First-principles data

## Hg3(AsO4)2 in P21/c
r²SCAN results
formation energy from the elements: -0.95 eV/atom
experiment: formation enthalpy -1271 kJ/mol (298 K)